{"formula": "Si2O3", "sg": "#190", "xc": "r²SCAN", "density ρ [g/cm3]": 2.25, "decomposition energy (negative if stable) [meV atom⁻¹]": 139, "atomisation energy per atom [eV/atom]": 6.15}
{"formula": "rhombohedral Bi", "sg": "#166", "case": "dilute limit of Cu doping", "xc": "r2SCAN+rVV10", "remark": "it replaces Bi", "heat of solution with respect to the pure elemental solute [eV]": 1.64, "solution energy E_sol at solute saturation [eV]": 1.64, "volume change of the host lattice [Å³ per solute atom]": -25.6}
{"formula": "CoPd2Al8", "sg": "C2/m", "xc": "r²SCAN", "density of electronic states at εF [per eV per atom]": 0.26}
{"formula": "Ba(OH)I·4H2O", "sg": "#2", "xc": "r2SCAN+rVV10", "remark": "without LO-TO splitting", "highest optical phonon frequency at Γ [cm⁻¹]": 3698}